Simulation summary

r²SCAN gives Ca₂V₃O₈ (No. 12) a unit cell volume (26 atoms) of 311.7 Å³.
r2SCAN+U gives Cs₄Mn₃Cl₁₂ (No. 229) a unit cell volume of 1082 Å³, a number of atoms in the cell of 38 and a volume per atom of 28.47 Å³.
r2SCAN+rVV10 predicts that MnGeTe₂ (No. 31) has a unit cell volume (Z = 2) of 229.5 Å³.
PET-OMat-S (machine-learned potential) gives Nb₃Mn₅Co₃Zn (No. 156) a unit cell volume (Z = 1) of 153.5 Å³.
GGA-PBE gives KBa₂PCl₂ (No. 187) a unit cell volume (6 atoms) of 211.9 Å³ and a volume per atom of 35.32 Å³.
PET-OMat-S (machine-learned potential) predicts that Mn3CrAl2B4 (Cm) has a unit cell volume (20 atoms) of 183.0 Å³.
HISS+SOC gives AuGeAs₂ (No. 12) a unit cell volume of 160.2 Å³ and a number of atoms in the cell of 8.
GGA-PBEsol predicts that Ti₂IrAl₂ (No. 2) (remark: doubtful: it relaxed to a cell whose proportions differ from the given one's by over 8%) has a unit cell volume (Z = 1) of 75.12 Å³.